{"compound": "ordered CaZr0.5Ti0.5O3", "space_group": "P21/c", "system": "conduction-band electrons", "method": "HSE06 + spin-orbit coupling", "absolute Seebeck coefficient S(T = 300 K) at doping level N = 1e+18 cm⁻³ [μV/K]": -536, "absolute Seebeck coefficient S(T = 300 K) at doping level N = 1e+19 cm⁻³ [μV/K]": -345, "absolute Seebeck coefficient S(T = 300 K) at doping level N = 1e+20 cm⁻³ [μV/K]": -200, "absolute Seebeck coefficient S(T = 300 K) at doping level N = 1e+21 cm⁻³ [μV/K]": -105}
{"compound": "AuInO5Zn3", "space_group": "P3m1", "method": "r²SCAN", "weight loss as zinc in the first decomposition step [%]": 11.1}
{"compound": "GeHfTe4", "space_group": "Cmc21", "system": "conduction-band electrons", "method": "r2SCAN + spin-orbit coupling", "remark": "The undoped crystal's own electrons and holes change the coefficient by 10 μV/K or more up to 10¹⁸ per cm³ at 600 K and up to 10¹⁹ at 900 K, and the second set's often at heavier doping and lower temperature too. Those values hang on the gap, and on giving electrons and holes the same relaxation time. r2SCAN usually makes a gap too narrow. HSE06 gives these bands a gap of 0.64 eV", "absolute Seebeck coefficient S(T = 600 K) at doping level N = 1e+18 cm⁻³ [μV/K]": -262, "absolute Seebeck coefficient S(T = 600 K) at doping level N = 1e+19 cm⁻³ [μV/K]": -382, "absolute Seebeck coefficient S(T = 600 K) at doping level N = 1e+20 cm⁻³ [μV/K]": -208, "absolute Seebeck coefficient S(T = 600 K) at doping level N = 1e+21 cm⁻³ [μV/K]": -69}
{"compound": "AlBiNaSb3", "space_group": "Pnma", "system": "temperature: 600, bands: hse06, carriers: electrons, doping: 19", "method": "perturbation theory (r2SCAN)", "high-frequency dielectric constant used as input to AMSET": 14.9}
{"compound": "Br6CoPt", "space_group": "C2/m", "system": "ferromagnetic order", "method": "r2SCAN+rVV10", "calculated E_g [eV]": 1.08}
{"compound": "Ag5CuSn2", "space_group": "Pm", "system": "uniaxial [001] strain of -0.5%", "method": "PET-OMat-S (machine-learned potential)", "volume [Å3/atom]": 18.7}
{"compound": "Ca2S4Zr", "space_group": "Pbam", "method": "r²SCAN", "specific heat at constant volume at 298 K [J g⁻¹ K⁻¹]": 0.534}
{"compound": "CuAl2-type CuIn2", "method": "r²SCAN", "theoretical density [g/cm3]": 8.327, "mean nearest-neighbour (NN) spacing [Å]": 2.758, "lattice parameter a [Å]": 6.676, "unit-cell parameter c [Å]": 5.247, "⟨d_NN⟩ (Cu site, 10-fold coordination) [Å]": 2.785}